First-principles data

| Crystal | Symmetry | Method | Result |
|---|---|---|---|
| Zr3SiP | Cmcm | HSE06 | unit cell volume 391.6 Å³; number of formula units Z 4 |
| MnHfF6 | P-1, No. 2 | r2SCAN | cell volume 137.5 Å³; number of formula units Z 1 |